Calculated properties

* Ta₂VW₃ [P4/mmm]: r2SCAN meta-GGA energy above hull (E_hull) 70 meV per atom, cohesive energy per atom 7.48 eV per atom, DOS(E_F) 0.79 per eV per atom, band-structure Sommerfeld coefficient γ_band 11.22 mJ/(mol K²), density 16.64 g cm⁻³, formation energy with SOC -0.061 eV per atom
* Sr₃Ga₄Ge₂ [C2/m]: r2SCAN meta-GGA energy above hull (E_hull) 1 meV per atom, cohesive energy per atom 3.36 eV per atom, DOS(E_F) 0.28 per eV per atom, band-structure Sommerfeld coefficient γ_band 5.94 mJ/(mol K²), density 5.06 g cm⁻³
* FeZn3 [P63/mmc]: r2SCAN meta-GGA energy above hull (E_hull) 24 meV per atom, cohesive energy per atom 2.27 eV per atom, DOS(E_F) 0.31 per eV per atom, band-structure Sommerfeld coefficient γ_band 2.96 mJ/(mol K²), density 7.98 g cm⁻³
* Ba3Mn2MoO9 [P-3m1]: r²SCAN+U energy above hull (E_hull) 9 meV per atom, DOS(E_F) 0.03 per eV per atom, band-structure Sommerfeld coefficient γ_band 1.1 mJ/(mol K²), density 6.43 g cm⁻³
* SrMgAl₂ [Cmcm]: r2SCAN meta-GGA energy above hull (E_hull) 74 meV per atom, cohesive energy per atom 2.83 eV per atom, DOS(E_F) 0.39 per eV per atom, band-structure Sommerfeld coefficient γ_band 3.68 mJ/(mol K²), density 2.75 g cm⁻³
* Ba₃In₈Sn₃ [Immm]: r2SCAN meta-GGA energy above hull (E_hull) 55 meV per atom, cohesive energy per atom 2.97 eV per atom, DOS(E_F) 0.36 per eV per atom, band-structure Sommerfeld coefficient γ_band 11.9 mJ/(mol K²), density 6.58 g cm⁻³, formation energy with SOC -0.463 eV per atom
* Cu8Ag [Immm]: r2SCAN meta-GGA energy above hull (E_hull) 45 meV per atom, cohesive energy per atom 3.74 eV per atom, DOS(E_F) 0.28 per eV per atom, band-structure Sommerfeld coefficient γ_band 6.03 mJ/(mol K²), density 9.37 g cm⁻³
* VCr₂Mn₃ [P4/mmm]: r2SCAN meta-GGA energy above hull (E_hull) 0.0 meV per atom, cohesive energy per atom 3.64 eV per atom, DOS(E_F) 0.46 per eV per atom, band-structure Sommerfeld coefficient γ_band 6.42 mJ/(mol K²), density 6.35 g cm⁻³